We ran HSE06+D3 on C$_2$H$_8$N$_2$ (P2$_1$/c, no. 14) and found that its unit cell volume is 168.8 Å³ and its number of atoms in the cell is 24. We ran r²SCAN on HgSr$_2$ (I4/mmm, no. 139) and found that its volume of the unit cell (Z = 2) is 233.6 Å³. We ran SevenNet-l3i5 (machine-learned potential) on Sr2GeO4 (P21/m) and found that its conventional cell volume is 228.7 Å³ and its number of atoms in the cell is 14. When BeAgCl$_3$ (P2$_1$/c, no. 14) is calculated with r2SCAN+rVV10, the conventional cell volume (20 atoms) is 443.6 Å³. We ran GGA-PBEsol on PdNiGe$_2$O$_8$ (Imm2, no. 44) and found that its volume of the conventional unit cell is 228.4 Å³ and its number of atoms in the cell is 24. When GaIn$_3$TeSe$_3$ (R3m, no. 160) is calculated with PET-OMat-S+D3(BJ) (machine-learned potential), the unit cell volume (hexagonal axes) is 706.1 Å³, the number of formula units Z is 3 and the volume per atom is 29.42 Å³. We ran r2SCAN+rVV10 on Bi$_2$Sn$_2$Mg (Cmc2$_1$, no. 36) and found that its volume of the unit cell (20 atoms) is 589.0 Å³ and its volume per atom is 29.45 Å³. When GaZnCoIr (F-43m, no. 216) is calculated with HSE06, the unit-cell volume (Z = 4) is 203.4 Å³. When Pb3ZrTi2O9 (Cmmm) is calculated with GGA-PBEsol, the unit-cell volume is 384.8 Å³ and the number of atoms in the cell is 30. When defect chalcopyrite HgGa2Se4 (I-4) is calculated with r²SCAN, the cell volume V (14 atoms) is 366.0 Å³ and the volume per atom is 26.14 Å³. We ran r²SCAN on ZrRhAlO$_5$ (P2$_1$/c, no. 14) and found that its unit-cell volume is 332.8 Å³ and its number of formula units Z is 4. We ran GGA-PBEsol on GaAlInN$_3$ (Pmn2$_1$, no. 31) and found that its volume of the unit cell (Z = 2) is 147.2 Å³. We ran rev-vdW-DF2 on WS3 (P-421m) and found that its unit cell volume is 495.1 Å³ and its number of atoms in the cell is 16. When SrSe$_2$ (I4/mcm, no. 140) is calculated with r2SCAN+rVV10, the unit-cell volume (12 atoms) is 328.0 Å³. We ran r2SCAN+rVV10 on CsHPO$_3$ (P-1, no. 2) and found that its conventional cell volume is 216.4 Å³ and its number of atoms in the cell is 12. When NbGaSr$_2$O$_6$ (I4/m, no. 87) is calculated with LDA, the cell volume V is 236.4 Å³ and the number of atoms in the cell is 20. When Cr$_4$Li$_3$O$_8$ (R-3m, no. 166) is calculated with PBE+U, the conventional cell volume (hexagonal axes, Z = 3) is 442.8 Å³ and the volume per atom is 9.840 Å³. When PbV (P2$_1$3, no. 198) is calculated with BEEF-vdW, the conventional cell volume (8 atoms) is 159.3 Å³. We ran r2SCAN+D3(BJ) on InGa4As4Sb (Imm2) and found that its unit-cell volume (20 atoms) is 493.3 Å³. When SnCd5S2Te4 (Cm) is calculated with r²SCAN, the cell volume (Z = 2) is 630.8 Å³. We ran r2SCAN+D3(BJ) on SbInSeTe$_2$ (R3m, no. 160) and found that its conventional cell volume (hexagonal axes, 15 atoms) is 451.5 Å³. We ran SevenNet-0 (machine-learned potential) on BaMgAl3 (I-4m2) and found that its cell volume is 255.4 Å³ and its number of formula units Z is 2. When Al$_2$CuNi (Fm-3m, no. 225) is calculated with r²SCAN, the cell volume V (16 atoms) is 196.1 Å³. We ran r²SCAN on Ni$_2$Y$_3$Ge$_2$ (Immm, no. 71) and found that its unit cell volume (14 atoms) is 287.8 Å³ and its volume per atom is 20.56 Å³.